First-principles data

* (010) InNi₂La₂ surface (space group Pbam), La termination above Ni: r2SCAN work function 2.5 eV
* (010) Mo₃Ti surface (space group Immm), t_film = 6.6 Å: r2SCAN work function 4.7 eV
* (110) ordered Mg₂In₂.₅Ga₀.₅ surface (space group P4/mmm), t_film = 9.1 Å: r2SCAN work function 4.0 eV
* (131) InAu₃Mg₂Y₃ surface (space group Amm2), half a layer of MgAu termination above 2 Au: r2SCAN work function 3.6 eV
* (100) MnN surface (space group F-43m), half a layer of N termination above Mn: r2SCAN work function 5.4 eV
* Nb3W2Si3C (space group P4/mmm), (110) surface: r²SCAN+rVV10 work function 4.3 eV
* (11-20) Al₂CoZr₆ surface (space group P-62m), Zr termination above 2 Zr: r2SCAN work function 3.6 eV
* Ga2PSb, (010) film, about 7 Å thick ({11-20} on the underlying hexagonal axes), with In for the outermost Ga: r2SCAN work function 4.3 eV
* Sc2InS (space group R3m), (11-20) surface, 7.0 Å film: vdW-DF3-opt2 work function 3.4 eV
* Ta3W2Mo (space group P4/mmm), (110) surface, 4.5 Å film: SCAN+rVV10 work function 4.7 eV
* (109) AgCu₈ surface (space group I4/mmm): r2SCAN work function 4.8 eV
* (110) Ag₂Eu₃ surface (space group P4/mbm), 2 Eu termination above Eu: r2SCAN work function 2.7 eV
* YCo3Ni2 (space group Cmmm), (100) surface: r2SCAN work function 4.1 eV
* (110) NbYN₂ surface (space group Pnma): r2SCAN work function 3.1 eV
* (103) RhFeLaGe₂ surface (space group I-4m2), half a layer of Fe termination above Rh: r2SCAN work function 3.6 eV
* (110) pyrochlore Ru₂Gd₂O₇ surface, half a layer of O termination above half a layer of GdRu, half a layer of O and GdRuO₃: r2SCAN work function 4.2 eV
* (021) IrLa₃ surface (space group Pnma): r2SCAN work function 2.8 eV
* Zr8N3O2 (space group C2/m), (100) surface, 15.6 Å film: WC work function 3.7 eV
* (101) Au₂Sc surface (space group I4/mmm), Au termination above Sc: r2SCAN work function 4.7 eV
* PrAuIn (space group P-62m), (11-21) surface, ending in half a plane of AuIn over Pr: r2SCAN work function 3.6 eV
* MoP (space group I41md), (103) surface, ending in P over MoP: r2SCAN work function 5.0 eV
* WTc (space group P42/mmc), (221) surface: r2SCAN work function 4.4 eV
* PtPd5GeSi2 (space group Amm2), (010) surface, 16.7 Å film: r2SCAN work function 4.7 eV
* (110) orthorhombic Fe₃B surface: r2SCAN work function 4.6 eV